Computed values

MgHgZn₂S₄ (space group P3m1)
functional: r2SCAN
lowest optical phonon at the zone centre (negative if imaginary): 27.24 cm⁻¹
mean lattice thermal conductivity at 300 K: 3.584 W/(m K)
lattice thermal conductivity across the c axis at 300 K: 4.731 W/(m K)
mean lattice thermal conductivity at 300 K with a single isotope of each element: 3.689 W/(m K)

HgInGaTe₄ (space group I4̄)
functional: PET-OMat-S (machine-learned potential)
lowest optical phonon at the zone centre (negative if imaginary): 38.65 cm⁻¹

Rb2LiAlF6 (space group P-3m1), -3% biaxial strain in the (11-20) plane
functional: HSE06
lowest optical phonon at the zone centre (negative if imaginary): 50.69 cm⁻¹

Ag₃Bi (space group Pmmn), in the Ag₃Sb lattice
functional: PBEsol
lowest optical phonon at the zone centre (negative if imaginary): 55.02 cm⁻¹

ReIr5 (space group Cmmm)
functional: HSEsol
lowest optical phonon at the zone centre (negative if imaginary): 102.2 cm⁻¹

HgMgSe₂ (space group P3m1)
functional: PBEsol
lowest optical phonon at the zone centre (negative if imaginary): 20.24 cm⁻¹

bcc SF6 (space group Im-3m)
functional: HSE06+D3
lowest optical phonon at the zone centre (negative if imaginary): -37.29 cm⁻¹

Sc₂AlGaN₄ (space group R3m)
functional: PET-OMat-S (machine-learned potential)
lowest optical phonon at the zone centre (negative if imaginary): 102.7 cm⁻¹

Ni₃Zn (space group Pm3̄m)
functional: r2SCAN
lowest optical phonon at the zone centre (negative if imaginary): 186.7 cm⁻¹

Ba₂MnTeO₆ (space group Fm3̄m)
functional: PBEsol
remark: not the ground state
lowest optical phonon at the zone centre (negative if imaginary): 102.1 cm⁻¹

MgCd₂Se₂Te (space group Imm2)
functional: PBEsol
lowest optical phonon at the zone centre (negative if imaginary): 41.68 cm⁻¹
mean lattice thermal conductivity at 300 K: 4.560 W/(m K)
mean lattice thermal conductivity at 300 K with a single isotope of each element: 4.654 W/(m K)

CdHgZn₂Te₄ (space group P3m1)
functional: PET-OMat-S (machine-learned potential)
lowest optical phonon at the zone centre (negative if imaginary): 20.84 cm⁻¹

Mg₂Zr₂Cd (space group I4/mmm)
functional: r2SCAN
lowest optical phonon at the zone centre (negative if imaginary): 97.95 cm⁻¹

Cd₂Zn₂Se₃Te (space group Cm)
functional: Stillinger-Weber (force field)
lowest optical phonon at the zone centre (negative if imaginary): 70.98 cm⁻¹

Zr4InGa (space group I422)
functional: PET-OMAD-S (machine-learned potential)
lowest optical phonon at the zone centre (negative if imaginary): 77.30 cm⁻¹

YAg3Ge (space group P4mm)
functional: PBEsol
lowest optical phonon at the zone centre (negative if imaginary): 86.03 cm⁻¹

BaSrCdAs₂ (space group Cmc2₁), biaxial ε_∥ = -2%, (001) plane
functional: HSE06
lowest optical phonon at the zone centre (negative if imaginary): 62.53 cm⁻¹

Tl₂H₂I₃Br (space group Fmm2)
functional: PBEsol
lowest optical phonon at the zone centre (negative if imaginary): 19.68 cm⁻¹
mean electronic relative permittivity: 5.686
long-wavelength refractive index (mean over directions): 2.385

ZrO2 (space group P42/nmc), +3% uniaxial strain along [100]
functional: PBEsol
lowest optical phonon at the zone centre (negative if imaginary): -37.65 cm⁻¹

La₂CCl₂ (space group P3̄m1)
functional: SevenNet-l3i5+D3(BJ) (machine-learned potential)
lowest optical phonon at the zone centre (negative if imaginary): 71.51 cm⁻¹

CuNbO₃ (space group C2/m), biaxial ε_∥ = +3%, (100) plane
functional: r2SCAN+D3(BJ)-ATM
lowest optical phonon at the zone centre (negative if imaginary): 39.73 cm⁻¹

Si4GeSn3 (space group Pmm2), at 2 GPa
functional: PET-OMAD-S (machine-learned potential)
lowest optical phonon at the zone centre (negative if imaginary): 50.23 cm⁻¹

InB₃N₂As₂ (space group P3m1)
functional: HSE06
lowest optical phonon at the zone centre (negative if imaginary): -124.4 cm⁻¹

K₂Ag₄BiAs (space group Pmm2)
functional: HSE06
lowest optical phonon at the zone centre (negative if imaginary): 41.50 cm⁻¹

YHfP₂ (space group R3̄m)
functional: PET-MAD-S 1.6 (machine-learned potential)
lowest optical phonon at the zone centre (negative if imaginary): 116.0 cm⁻¹

beta-NbNO
functional: PBEsol
lowest optical phonon at the zone centre (negative if imaginary): 154.9 cm⁻¹
mean lattice thermal conductivity at 300 K: 21.76 W/(m K)
mean lattice thermal conductivity at 300 K with a single isotope of each element: 21.77 W/(m K)

KF₃ (space group R3̄m)
functional: PET-MAD-S 1.6 (machine-learned potential)
lowest optical phonon at the zone centre (negative if imaginary): 132.0 cm⁻¹

Zr₃InC (space group Pm3̄m)
functional: PBEsol
lowest optical phonon at the zone centre (negative if imaginary): 132.0 cm⁻¹

Au3Cu5 (space group Cmmm), -2.4% biaxial strain in the (001) plane
functional: r2SCAN
lowest optical phonon at the zone centre (negative if imaginary): 52.14 cm⁻¹

chalcopyrite copper indium diselenide, biaxial ε_∥ = +0.8%, (110) plane
functional: PBEsol
lowest optical phonon at the zone centre (negative if imaginary): 57.48 cm⁻¹

Sn2STe (space group Pmn21)
functional: rVV10
lowest optical phonon at the zone centre (negative if imaginary): 27.73 cm⁻¹

Ba₆SeSTe₄ (space group C2/m)
functional: PET-MAD-S 1.6 (machine-learned potential)
lowest optical phonon at the zone centre (negative if imaginary): 45.72 cm⁻¹